First-principles data

At the PBEsol level, Mg<sub>4</sub>Ag<sub>5</sub>PdSn<sub>2</sub> in Cm, No. 8 shows a unit cell volume (Z = 2) of 432.6 Å³.

According to PBE, CsCl-type PdIn has a unit cell volume of 36.11 Å³ and a number of atoms in the cell of 2.

According to r2SCAN, BaZn<sub>2</sub>Al<sub>2</sub> in P4/mmm, No. 123 has a unit cell volume (5 atoms) of 111.0 Å³.

At the HSE06 level, Sc<sub>4</sub>Al<sub>3</sub>GaO<sub>12</sub> in P-1, No. 2 shows a unit cell volume of 188.7 Å³, a number of atoms in the cell of 20 and a volume per atom of 9.437 Å³.

According to PBEsol, Sr<sub>2</sub>HfSnO<sub>6</sub> in P4/mmm, No. 123 has a unit cell volume (Z = 1) of 136.1 Å³.

According to r2SCAN+D3(BJ), Zr2SeTe2S in Cm has a unit cell volume of 672.1 Å³ and a number of atoms in the cell of 24.

According to r2SCAN+U, LiFeSiO<sub>4</sub> in Pc, No. 7 has a unit cell volume of 171.2 Å³ and a number of atoms in the cell of 14.

According to r2SCAN, RbLiHgF<sub>6</sub> in P312, No. 149 has a unit cell volume (Z = 1) of 155.4 Å³ and a volume per atom of 17.27 Å³.

At the PBEsol level, molybdenum monoarsenide in P-6m2, No. 187 shows a unit cell volume of 31.69 Å³, a number of atoms in the cell of 2 and a volume per atom of 15.84 Å³.

According to PBEsol, CsCl-type PdLi in Pm-3m has a unit cell volume (2 atoms) of 25.77 Å³.

At the GFN1-xTB (tight binding) level, In<sub>5</sub>As<sub>2</sub>P<sub>2</sub>Sb in P1, No. 1 shows a unit cell volume of 284.3 Å³, a number of formula units Z of 1 and a volume per atom of 28.43 Å³.

At the r2SCAN+D4 level, ZnC<sub>2</sub>O<sub>4</sub>Cl<sub>2</sub> in P-1, No. 2 shows a unit cell volume (Z = 2) of 334.6 Å³.

At the PBEsol level, InGa<sub>2</sub>N<sub>2</sub>As in P3m1, No. 156 shows a unit cell volume of 96.92 Å³ and a number of atoms in the cell of 6.

At the EAM (force field) level, CoFe in Pmm2, No. 25 shows a unit cell volume of 90.87 Å³, a number of atoms in the cell of 8 and a volume per atom of 11.36 Å³.

At the PBE level, hafnium germanate in Cmmm, No. 65 shows a unit cell volume (Z = 2) of 137.4 Å³.

At the SCAN+rVV10 level, Sn<sub>2</sub>PtTe<sub>6</sub> in P-3m1, No. 164 shows a unit cell volume (9 atoms) of 257.3 Å³.